First-principles data

| Compound | Symmetry | Case | Functional | Remark | Result |
|---|---|---|---|---|---|
| antifluorite magnesium stannide | - | V(Sn), under the most favorable growth conditions for the defect | r²SCAN with HSE06 band edges | further charges may be stable | defect formation energy at mid-gap 2.27 eV |
| Br3PS2Sr6 | C2/m | - | r²SCAN+rVV10 | - | ε′(633 nm) 1.3; imaginary part of the dielectric function at 633 nm 0.43 |
| chromium(II) orthosilicate | Fddd | V(O)⁰, oxygen-rich environment | r²SCAN+U | - | formation energy E_f 5.80 eV |
| Ga2LaPd5Y | P4/mmm | - | r²SCAN | - | bulk modulus B0 113 GPa |
| yttrium bismuthide | P63/mmc | - | r²SCAN+rVV10 | - | volume-specific absorption cross-section σ_abs/V of a small sphere in H₂O (400–700 nm) 12 μm²/μm³; volume-specific absorption cross-section σ_abs/V of a small sphere in H₂O (700–1350 nm) 4.9 μm²/μm³ |
| Br6Na2Pa | P-31c | - | r²SCAN+rVV10 | - | mean atoms-in-molecules (AIM) charge on Na 0.87 e; mean atoms-in-molecules (AIM) charge on Pa 2.32 e; mean atoms-in-molecules (AIM) charge on Br -0.68 e |
| amorphous Sb25As14Se61 | - | - | r²SCAN+rVV10 | a learned potential made the glass; this method failed its lab check; its conductivities tend to be low | vibrational thermal conductivity at 100 K in the Allen–Feldman model 0.147 W/m-K; vibrational thermal conductivity at 150 K in the Allen–Feldman model 0.156 W/m-K; vibrational thermal conductivity at 200 K in the Allen–Feldman model 0.159 W/m-K; vibrational thermal conductivity at 250 K in the Allen–Feldman model 0.161 W/m-K; vibrational thermal conductivity at 400 K in the Allen–Feldman model 0.163 W/m-K; vibrational thermal conductivity at 500 K in the Allen–Feldman model 0.164 W/m-K |
| MgO3Zn2 | P21/m | - | r²SCAN | - | lattice constant a 5.202 Å; b 3.009 Å; c 7.361 Å |
| AmMo2NaO8 | I-4 | - | r²SCAN | - | Am magnetic moment 5.50 μ_B |
| cobalt tantalate | P321 | - | HSE | - | highest Co on-site moment magnitude within atom-centered spheres 2.62 μ_B |
| CaIn6Mg | P-6m2 | - | r²SCAN | - | formation enthalpy -0.20 eV/atom |
| Ca2Se3Sr | P-3m1 | Pr(Ca) | r²SCAN+rVV10 with HSE06 band edges | - | number of unpaired non-4f electrons (q = +1) 0.00; number of unpaired non-4f electrons (q = 0) 1 |
| Ag16BiIn15S16Se16 | C2 | - | HSEsol | - | net magnetization 0.00 μB per atom |
| BaMg6Ge2 | P4/mmm | - | r²SCAN | - | hyperbolic window width 0.00 eV; interband ε2 averaged over 800–2500 nm 30 |
| C12H10B2N2O2 | P21/c | - | HSE | - | computed Eg^dir 4.09 eV; computed E_gap with SO coupling 4.09 eV |
| S6W5 | P-31c | - | r²SCAN | - | density 10.97 g/cm^3; mean nearest-neighbour distance 2.403 Å; lattice constant a 5.554 Å; c 12.60 Å; mean bond length between the W site and its 6 nearest neighbours 2.450 Å |